| crystal | functional | remark | result |
|---|---|---|---|
| film of tetragonal Ba4Sb2O(001) on rhombohedral Cs2O(0001) | r²SCAN+rVV10 with HSE06 band edges | - | valence-band edge of Ba4Sb2O above that of Cs2O -0.49 eV; conduction-band edge of Ba4Sb2O above that of Cs2O -1.80 eV |
| film of orthorhombic SrZrO3(010) on cubic PbS(100) | r²SCAN+rVV10 with HSE06 band edges | - | valence-band edge of SrZrO3 above that of PbS -2.96 eV |
| film of rhombohedral CuRhO2(01-12) on cubic InP(100) | r²SCAN+rVV10 with HSE06 band edges | - | valence-band edge of CuRhO2 above that of InP 0.428 eV; conduction-band edge of CuRhO2 above that of InP 1.34 eV |
| film of orthorhombic CaNb2O4(011) on monoclinic HfO2(10-1) | r²SCAN+rVV10 with HSE06 band edges | - | valence-band edge of CaNb2O4 above that of HfO2 4.05 eV; conduction-band edge of CaNb2O4 above that of HfO2 0.48 eV |
| Fm-3m HfO2(110) on F-43m SiGe(110) | r²SCAN+rVV10 with HSE06 band edges | - | valence-band edge of HfO2 above that of SiGe -3.66 eV; conduction-band edge of HfO2 above that of SiGe 0.760 eV |
| film of tetragonal ZnSnP2(100) on tetragonal BaHfN2(001) | r²SCAN+rVV10 with HSE06 band edges | - | valence-band edge of ZnSnP2 above that of BaHfN2 0.383 eV; conduction-band edge of ZnSnP2 above that of BaHfN2 -0.0422 eV |
| I-42d CdSnP2(110) on I-42d CuGaTe2(110) | r²SCAN+rVV10 with dielectric-dependent hybrid r²SCAN band edges | not checked against measurements | valence-band edge of CdSnP2 above that of CuGaTe2 -0.64 eV; conduction-band edge of CdSnP2 above that of CuGaTe2 -0.48 eV |
| film of trigonal La2O3(0001) on rhombohedral Bi2Te3(0001) | r²SCAN+rVV10 with HSE06 band edges | - | valence-band edge of La2O3 above that of Bi2Te3 -1.36 eV; conduction-band edge of La2O3 above that of Bi2Te3 3.66 eV |
| film of orthorhombic ScAlN2(110) [wurtzite (10-10)] on monoclinic Ba3As14(010) | r²SCAN+rVV10 with HSE06 band edges | - | valence-band edge of ScAlN2 above that of Ba3As14 -1.11 eV; conduction-band edge of ScAlN2 above that of Ba3As14 1.34 eV |
| Fm-3m Li2O(111) on 4H SiC(11-20) | r²SCAN+rVV10 with HSE06 band edges | - | valence-band edge of Li2O above that of SiC -1.08 eV; conduction-band edge of Li2O above that of SiC 2.44 eV |
| film of cubic BaS(100) on trigonal CaO2H2(0001) | r²SCAN+rVV10 with HSE06 band edges | - | valence-band edge of BaS above that of CaO2H2 2.48 eV; conduction-band edge of BaS above that of CaO2H2 -0.60 eV |
| film of cubic InP(111)A on rhombohedral Bi2Te2Se(0001), lattice match 2 | r²SCAN+rVV10 with HSE06 band edges | - | valence-band edge of InP above that of Bi2Te2Se 0.650 eV; conduction-band edge of InP above that of Bi2Te2Se 1.74 eV |